DFT results

At the r²SCAN level, TaCrH3 [P4/nmm, tetragonal] (nonmagnetic calculation) shows a mass density of 10.62 g/cm3, a cohesive energy per atom of 3.63 eV per atom and an electronic DOS g(E_F) of 0.411 per eV per atom.
According to r²SCAN, CoPd2Te2 [Ibam, orthorhombic] has a mass density of 9.55 g/cm3, a cohesive energy per atom of 3.72 eV per atom and an electronic DOS g(E_F) of 0.39 per eV per atom.
At the r2SCAN+rVV10 level, P8Cl [C2/m] shows a mass density of 2.50 g/cm3, an energy relative to competing phases of 31 meV per atom and a cohesive energy per atom of 3.40 eV per atom.
At the r²SCAN level, MgAlPS [Pca21, orthorhombic] shows a mass density of 2.19 g/cm3, an energy relative to competing phases of 65 meV per atom and a cohesive energy per atom of 4.06 eV per atom.
According to r²SCAN, K2Mn3S4 [P2/c, monoclinic] has a mass density of 2.92 g/cm3, an energy relative to competing phases of -45 meV per atom and a cohesive energy per atom of 3.88 eV per atom. In experiments on K2Mn3S4 (orthorhombic), the density is 2.85 g/cm³ (single crystal, pycnometry).
At the r2SCAN+rVV10 level, Ra2Ca2Bi2O [I4/mmm, tetragonal] shows a mass density of 7.03 g/cm3, an energy relative to competing phases of -8 meV per atom and a cohesive energy per atom of 3.96 eV per atom.
At the r²SCAN level, La3AlCl3 [Pm-3m] (no spin) shows a mass density of 4.20 g/cm3, a cohesive energy per atom of 4.52 eV per atom and an electronic DOS g(E_F) of 0.227 per eV per atom.
According to r²SCAN, alpha-TiO [C2/m, monoclinic] has a mass density of 4.95 g/cm3, a cohesive energy per atom of 6.51 eV per atom and an electronic DOS g(E_F) of 0.118 per eV per atom. Measurements on it find a density of 4.93 g/cm³ (α, monoclinic, theoretical density). Measurements on TiO (cubic, Fm-3m) find a cohesive energy of 6.42 eV per atom (atomization enthalpy at 298 K, thermochemical cycle).
According to r²SCAN, Rb3AuBrF3 [P3m1, trigonal] has a mass density of 4.59 g/cm3, an energy relative to competing phases of 85 meV per atom and a cohesive energy per atom of 3.32 eV per atom.
At the r²SCAN level, LuRu3C [Pm-3m, cubic] shows a mass density of 11.76 g/cm3, an energy relative to competing phases of -35 meV per atom, a cohesive energy per atom of 6.45 eV per atom and an electronic DOS g(E_F) of 0.46 per eV per atom.
According to r2SCAN+U, Cr5F13 [C2/m, monoclinic] has a mass density of 3.71 g/cm3 and an energy relative to competing phases of 38 meV per atom.
According to r2SCAN+U, YMnO3 [P21/m] has a mass density of 5.68 g/cm3 and an energy relative to competing phases of 49 meV per atom. Measurements on YMnO3 (hexagonal, P63cm) find a density of 5.14 g/cm³ (single crystal).
According to r²SCAN, PtGe2 [Pa-3, cubic] has a mass density of 10.12 g/cm3, a cohesive energy per atom of 4.71 eV per atom and an electronic DOS g(E_F) of 0.498 per eV per atom.
According to r²SCAN, Ta3BeB5 [P-62m] has a mass density of 11.98 g/cm3, a cohesive energy per atom of 7.24 eV per atom and an electronic DOS g(E_F) of 0.20 per eV per atom.
According to r²SCAN, NpReB4 [Cmmm, orthorhombic] (nonmagnetic calculation) has a mass density of 12.88 g/cm3, a cohesive energy per atom of 6.52 eV per atom and an electronic DOS g(E_F) of 0.605 per eV per atom.
At the PBEsol level, VMn2Zn [Fm-3m, cubic] shows a mass density of 7.84 g/cm3 and an electronic DOS g(E_F) of 0.30 per eV per atom.
At the r²SCAN level, alpha-Sr3(PO4)2 shows a mass density of 4.52 g/cm3, an energy relative to competing phases of -48 meV per atom and a cohesive energy per atom of 5.85 eV per atom. When it is measured, the density is 4.53 g/cm³ (trigonal).
According to PBEsol, VMoC [P3m1, trigonal] has a mass density of 7.700 g/cm3, a mean NN distance of 2.038 angstrom, a length of lattice vector a of 2.954 angstrom, a unit cell dimension c of 4.534 angstrom and an average of the 3 shortest interatomic distances from the V site of 2.009 angstrom.
According to r2SCAN+rVV10, BaCdI4 [I41/a, tetragonal] has a mass density of 4.94 g/cm3, an energy relative to competing phases of 32 meV per atom and a cohesive energy per atom of 2.93 eV per atom.
At the r2SCAN+U level, NaAg2CoF6 [Fm-3m, cubic] shows a mass density of 5.49 g/cm3 and an energy relative to competing phases of 46 meV per atom.
According to r2SCAN+rVV10, BaPt [P63/mmc] has a mass density of 9.24 g/cm3, an energy relative to competing phases of -31 meV per atom, a cohesive energy per atom of 5.03 eV per atom and an electronic DOS g(E_F) of 0.24 per eV per atom.
According to r²SCAN, Hg2PdPtTe4 [P-3m1] has a mass density of 8.68 g/cm3, a cohesive energy per atom of 2.71 eV per atom and an electronic DOS g(E_F) of 0.25 per eV per atom.
According to r²SCAN, BaAg2ZrTe4 [I-42m, tetragonal] has a mass density of 5.71 g/cm3, an energy relative to competing phases of 143 meV per atom and a cohesive energy per atom of 3.66 eV per atom.
At the r²SCAN level, CuMnF5 [P-1, triclinic] shows a mass density of 4.06 g/cm3 and a cohesive energy per atom of 4.03 eV per atom.
According to r2SCAN+U, NiTeO3 [Pnma, orthorhombic] has a mass density of 6.63 g/cm3.
According to r²SCAN, LiPdAu2Sn4 [P63mc, hexagonal] has a mass density of 9.27 g/cm3, an energy relative to competing phases of -1 meV per atom, a cohesive energy per atom of 3.53 eV per atom and an electronic DOS g(E_F) of 0.302 per eV per atom.
According to vdW-DF3-opt2, ZrTe3 [P21/m, monoclinic] has a mass density of 6.81 g/cm3, an energy relative to competing phases of -30 meV per atom and an electronic DOS g(E_F) of 0.32 per eV per atom. Experimentally, ZrTe3 (P21/m) has a density of 6970 kg/m³.
At the r²SCAN level, BiCrTeO6 [P312, trigonal] shows a mass density of 6.96 g/cm3, an energy relative to competing phases of -17 meV per atom and a cohesive energy per atom of 4.38 eV per atom.
According to r2SCAN+rVV10, Rb2AsTe3 [C2/m, monoclinic] has a mass density of 3.87 g/cm3 and a cohesive energy per atom of 2.65 eV per atom.
At the r²SCAN level, ScCrC2 [P63/mmc, hexagonal] (nonmagnetic calculation) shows a mass density of 4.91 g/cm3, a cohesive energy per atom of 6.05 eV per atom and an electronic DOS g(E_F) of 0.432 per eV per atom.
According to r2SCAN+rVV10, TaSe3 [P63/mcm, hexagonal] has a mass density of 7.11 g/cm3, an energy relative to competing phases of 236 meV per atom, a cohesive energy per atom of 4.64 eV per atom and an electronic DOS g(E_F) of 0.37 per eV per atom.
According to r²SCAN, BaCuBS3 [Pnma] has a mass density of 3.88 g/cm3, an energy relative to competing phases of 73 meV per atom and a cohesive energy per atom of 4.58 eV per atom.